Computed values

Calculations on Y3Pd2Au [P21/m] with r²SCAN yield an interband contribution to ε$_2$ at 3 eV of 8.1 and an interband contribution to ε$_2$ at 5 eV of 6.1.

With r²SCAN, we obtain for Pd4Pt3 [C2/m] a maximum ρλ over the transport axes of 9.79 ×10⁻¹⁶ Ω m².

With r²SCAN+rVV10, we obtain for cubic SrBi$_3$ [Pm$\bar{3}$m, No. 221] a Sr RMS displacement per axis at 298 K of 0.137 Å and a Bi RMS displacement per axis at 298 K of 0.148 Å.

With r²SCAN+U, we obtain for K2CaEuSb2 [P-4m2] a Neel temperature of 13 K, a T$_{MF}$ of 26 K, a Curie–Weiss temperature of -29 K, a spin wave (SW) bandwidth W$_{SW}$ of 2.0 meV and a highest magnon speed of 1.1 km s⁻¹.

Calculations on orthorhombic Ca$_3$N$_2$ [Pnma, No. 62] with r²SCAN yield a ΔH$_f$ of -0.83 eV atom⁻¹. In the lab, Ca3N2 (hexagonal) shows a formation enthalpy of -432 kJ/mol, or -0.895 eV/atom.

Calculations on P42/mnm TiO2(100) on P42/mnm SnO2(110), fit 2 with r²SCAN+rVV10 yield a W$_{sep}$ of 1.41 J m⁻², a shortest interfacial contact distance of 1.77 Å and an interface dipole of -0.00497 eV.

Calculations on a-Si$_{0.61}$La$_{0.23}$Al$_{0.16}$O$_x$ with a learned potential yield a mass density (ρ) of 3.303 g/cm3, an atomic density of 67.80 atoms/nm³ and a coordination number averaged over all cations of 4.684.

Calculations on rhombohedral SrScS$_2$ [R$\bar{3}$m, No. 166] with r²SCAN yield a volume of 21.8 A^3/atom.

With r²SCAN, we obtain for monoclinic Fr$_2$TeO$_2$F$_4$ [C2/m, No. 12] an E$_{hull}$ of 0.0 meV atom⁻¹, a calculated density of 6.12 g/cm3 and a heat of formation with spin-orbit effects included of -2.207 eV atom⁻¹.

Calculations on trigonal AuTaSe [P$\bar{3}$, No. 147] with r²SCAN+rVV10 (remark: the magnetic order is undecided) yield a maximum local magnetic moment of 0.29 Bohr magnetons, a saturation magnetic polarisation J$_s$ of 0.00 T, an abs((N_↑ − N_↓)/(N_↑ + N_↓)) at E$_F$ of 0.00 % and a lowest energy among non-FM spin configurations, referenced to FM of -2 meV per magnetic atom.

With PET-OMAD-S+D3(BJ) (machine-learned potential), we obtain for AgLiCdSiSeS3 [P1] a ΔH$_f$ of -0.72 eV atom⁻¹.

With r²SCAN, we obtain for tetragonal ScHfGe [P4/nmm, No. 129] a plasma frequency ω$_p$ of 3.08 eV, a root mean square (RMS) electron velocity on the Fermi surface of 3.69 ×10⁵ m/s, a ρ·λ of 20.4 ×10⁻¹⁶ Ω m², a lowest plasma frequency ω$_p$ of 1.72 eV, a maximum plasma frequency of 3.57 eV and a figure of merit ρλ along the optimal transport axis of 15.5 ×10⁻¹⁶ Ω m².

With r²SCAN, we obtain for orthorhombic EuAl$_2$S$_4$ [Cccm, No. 66] a minimum aluminum–sulfur bond distance d$_{min}$ of 2.24 Å and a minimum europium–sulfur bond distance d$_{min}$ of 3.09 Å.

With r²SCAN+rVV10, we obtain for orthorhombic RbPSeS$_2$ [Immm, No. 71] (at T = 300 K) a frequency at 50% cumulative lattice thermal conductivity for 100 nm grains of 38 1/cm and a frequency at 90% cumulative lattice thermal conductivity for 100 nm grains of 306 1/cm.

With r²SCAN, we obtain for KLaSn2O6 [Imm2] a volume of 13.3 A^3/atom.

With r²SCAN-L, we obtain for tetragonal ZrTiSi [P4/nmm, No. 129] a ΔH$_f$ of -0.76 eV atom⁻¹.